DFT results

| Crystal | Space group | Method | Result |
|---|---|---|---|
| Ca$_{5}$Pt$_{2}$Sn | I4/mcm, No. 140 | r²SCAN | cell volume V (Z = 4) 883.8 Å³ |
| B1 potassium bromide | - | LDA | unit-cell volume (Z = 4) 258.8 Å³ |
| ZrTiMoIr | F$\bar{4}$3m, No. 216 | r²SCAN | volume of the unit cell (16 atoms) 263.5 Å³ |
| CaPd2GeSi | P4/nmm | MS1 | cell volume V 180.7 Å³; number of formula units Z 2 |
| Al$_{5}$P$_{2}$As$_{3}$ | Imm2, No. 44 | PET-OMat-S (machine-learned potential) | volume of the conventional unit cell 448.4 Å³; number of formula units Z 2; volume per atom 22.42 Å³ |
| La$_{3}$Ga$_{3}$Al$_{2}$SnO$_{14}$ | P321, No. 150 | r²SCAN | unit cell volume (23 atoms) 302.2 Å³ |
| In$_{3}$V$_{3}$N$_{8}$ | P$\bar{6}$, No. 174 | PET-OMAD-S (machine-learned potential) | cell volume V (14 atoms) 206.3 Å³; volume per atom 14.73 Å³ |
| La$_{3}$ScP$_{5}$ | P6$_{3}$/mcm, No. 193 | r²SCAN | cell volume V (18 atoms) 399.8 Å³ |
| KScIn2F6 | Fm-3m | r²SCAN | cell volume (40 atoms) 730.4 Å³; volume per atom 18.26 Å³ |
| Lu5Cr2In4 | Pbam | GGA-PBE | conventional cell volume (22 atoms) 520.1 Å³; volume per atom 23.64 Å³ |
| Ti5GeSb2 | I4/mcm | r²SCAN | cell volume V (32 atoms) 561.3 Å³ |
| SnPbGe$_{2}$Bi$_{4}$Te$_{10}$ | P1, No. 1 | PET-OMAD-S (machine-learned potential) | cell volume V 586.5 Å³; number of atoms in the cell 18 |